Computed values

Q: What does r2SCAN+rVV10 give for NbNiTeSe (Pmna)?
A: The mean Ni Bader volume is 12.1 Å^3, the mean Nb Bader volume is 14.2 Å^3, the mean Te Bader volume is 30.7 Å^3 and the mean Se Bader volume is 27.1 Å^3.

Q: What does r2SCAN meta-GGA give for MgNi4Cu (F-43m)?
A: The mean Mg Bader volume is 5.3 Å^3, the mean Ni Bader volume is 13.3 Å^3 and the mean Cu Bader volume is 13.7 Å^3.

Task: estimate the r2SCAN meta-GGA result for Sn3Pd5Sr (Cmcm, no. 63).
Answer: mean Sr Bader volume 21.5 Å^3, mean Pd Bader volume 20.9 Å^3 and mean Sn Bader volume 21.6 Å^3

Q: What does r2SCAN+U+rVV10 give for RhCrCl6 (C2, no. 5)?
A: The mean Cr Bader volume is 9.0 Å^3, the mean Rh Bader volume is 13.1 Å^3 and the mean Cl Bader volume is 25.6 Å^3.

Task: estimate the r2SCAN meta-GGA result for GaZn2RhBa (P4/mmm, no. 123).
Answer: mean Ba Bader volume 27.6 Å^3, mean Rh Bader volume 23.1 Å^3, mean Zn Bader volume 20.6 Å^3 and mean Ga Bader volume 22.2 Å^3

Q: What does r2SCAN meta-GGA give for Ir3Mn (Pmmn, no. 59)?
A: The mean Mn Bader volume is 9.0 Å^3 and the mean Ir Bader volume is 15.6 Å^3.

Task: estimate the r2SCAN meta-GGA result for Am6ZnSi2S14 (P3, no. 143).
Answer: mean Zn Bader volume 11.1 Å^3, mean Am Bader volume 19.8 Å^3, mean Si Bader volume 5.3 Å^3 and mean S Bader volume 25.7 Å^3

Task: estimate the r2SCAN meta-GGA result for Al8Ir2Mo (Immm, no. 71).
Answer: mean Mo Bader volume 26.7 Å^3, mean Ir Bader volume 37.4 Å^3 and mean Al Bader volume 8.0 Å^3

Q: What does r2SCAN meta-GGA give for AgCoCaGe (P4/nmm, no. 129)?
A: The mean Ca Bader volume is 14.2 Å^3, the mean Co Bader volume is 13.8 Å^3, the mean Ag Bader volume is 26.1 Å^3 and the mean Ge Bader volume is 23.6 Å^3.

Task: estimate the r2SCAN meta-GGA result for Ru4NiV3 (I4/mmm, no. 139).
Answer: mean V Bader volume 9.0 Å^3, mean Ni Bader volume 11.1 Å^3 and mean Ru Bader volume 16.6 Å^3

Q: What does r2SCAN meta-GGA give for Mg2NiRh5B2 (P4/mbm)?
A: The mean Mg Bader volume is 5.2 Å^3, the mean Ni Bader volume is 11.1 Å^3, the mean Rh Bader volume is 17.7 Å^3 and the mean B Bader volume is 7.2 Å^3.

Task: estimate the r2SCAN meta-GGA result for BiMg14Y (Amm2, no. 38).
Answer: mean Y Bader volume 22.4 Å^3, mean Mg Bader volume 20.7 Å^3 and mean Bi Bader volume 49.5 Å^3

Q: What does r2SCAN meta-GGA give for Ag2NaAsO4 (I-42m, no. 121)?
A: The mean Na Bader volume is 8.8 Å^3, the mean Ag Bader volume is 21.8 Å^3, the mean As Bader volume is 7.9 Å^3 and the mean O Bader volume is 15.0 Å^3.

Task: estimate the r2SCAN meta-GGA result for Au5GeBi (P4/mmm, no. 123).
Answer: mean Au Bader volume 20.7 Å^3, mean Ge Bader volume 15.2 Å^3 and mean Bi Bader volume 25.3 Å^3

Task: estimate the r2SCAN meta-GGA result for CdCrO4 (C2/m).
Answer: mean Cd Bader volume 14.5 Å^3, mean Cr Bader volume 7.3 Å^3 and mean O Bader volume 16.2 Å^3

Q: What does r2SCAN+U+rVV10 give for Fe2CeBr8 (C2/m, no. 12)?
A: The mean Ce Bader volume is 19.1 Å^3, the mean Fe Bader volume is 14.0 Å^3 and the mean Br Bader volume is 37.8 Å^3.

Task: estimate the r2SCAN meta-GGA result for Fe2EuSi2 (I4/mmm, no. 139).
Answer: mean Eu Bader volume 17.6 Å^3, mean Fe Bader volume 13.6 Å^3 and mean Si Bader volume 18.3 Å^3

Task: estimate the r2SCAN meta-GGA result for SnLa2Si (P21/m, no. 11).
Answer: mean La Bader volume 26.2 Å^3, mean Sn Bader volume 34.3 Å^3 and mean Si Bader volume 29.9 Å^3

Q: What does r2SCAN meta-GGA give for Au2ZnF12 (C2/c, no. 15)?
A: The mean Zn Bader volume is 8.5 Å^3, the mean Au Bader volume is 11.3 Å^3 and the mean F Bader volume is 13.7 Å^3.

Q: What does r2SCAN+U give for Mn4La3BaO12 (Im-3m, no. 229)?
A: The mean Ba Bader volume is 20.1 Å^3, the mean La Bader volume is 17.6 Å^3, the mean Mn Bader volume is 7.0 Å^3 and the mean O Bader volume is 11.5 Å^3.

Q: What does r2SCAN meta-GGA give for orthorhombic perovskite ScYO3?
A: The mean Y Bader volume is 12.5 Å^3, the mean Sc Bader volume is 8.1 Å^3 and the mean O Bader volume is 13.5 Å^3.

Q: What does r2SCAN+U give for CeAgCs2Br6 (Fm-3m, no. 225)?
A: The mean Cs Bader volume is 42.9 Å^3, the mean Ag Bader volume is 19.7 Å^3, the mean Ce Bader volume is 20.6 Å^3 and the mean Br Bader volume is 41.4 Å^3.

Q: What does r2SCAN meta-GGA give for TiIrPt2 (P4/mmm)?
A: The mean Ti Bader volume is 8.6 Å^3, the mean Ir Bader volume is 16.8 Å^3 and the mean Pt Bader volume is 16.8 Å^3.

Task: estimate the r2SCAN meta-GGA result for GaZnRh2 (Fm-3m, no. 225).
Answer: mean Rh Bader volume 16.1 Å^3, mean Zn Bader volume 10.2 Å^3 and mean Ga Bader volume 10.9 Å^3

Task: estimate the r2SCAN+rVV10 result for AmNa3Br6 (R3, no. 146).
Answer: mean Na Bader volume 9.6 Å^3, mean Am Bader volume 20.9 Å^3 and mean Br Bader volume 42.2 Å^3

Q: What does r2SCAN meta-GGA give for Sc4CPSe2 (P2/m, no. 10)?
A: The mean Sc Bader volume is 10.5 Å^3, the mean C Bader volume is 20.1 Å^3, the mean P Bader volume is 26.0 Å^3 and the mean Se Bader volume is 28.0 Å^3.

Task: estimate the r2SCAN meta-GGA result for TaCuS2 (P63/mmc, no. 194).
Answer: mean Cu Bader volume 17.8 Å^3, mean Ta Bader volume 13.2 Å^3 and mean S Bader volume 19.9 Å^3

Q: What does r2SCAN meta-GGA give for ZnMgO2 (R-3m, no. 166)?
A: The mean Mg Bader volume is 4.7 Å^3, the mean Zn Bader volume is 14.3 Å^3 and the mean O Bader volume is 14.6 Å^3.

Task: estimate the r2SCAN meta-GGA result for In3V2Ti4N3 (C2/c, no. 15).
Answer: mean Ti Bader volume 10.1 Å^3, mean V Bader volume 11.1 Å^3, mean In Bader volume 23.7 Å^3 and mean N Bader volume 11.4 Å^3

Q: What does r2SCAN meta-GGA give for Al3ZnPd4Y2 (P-4m2, no. 115)?
A: The mean Y Bader volume is 16.2 Å^3, the mean Pd Bader volume is 27.0 Å^3, the mean Zn Bader volume is 15.3 Å^3 and the mean Al Bader volume is 9.3 Å^3.

Q: What does r2SCAN meta-GGA give for RuMgLa2Sr (P4/mmm, no. 123)?
A: The mean Sr Bader volume is 29.2 Å^3, the mean La Bader volume is 33.5 Å^3, the mean Mg Bader volume is 19.7 Å^3 and the mean Ru Bader volume is 48.4 Å^3.

Q: What does r2SCAN+rVV10 give for Bi2HgBaK2 (Pmc21, no. 26)?
A: The mean K Bader volume is 24.8 Å^3, the mean Ba Bader volume is 30.3 Å^3, the mean Hg Bader volume is 33.9 Å^3 and the mean Bi Bader volume is 53.7 Å^3.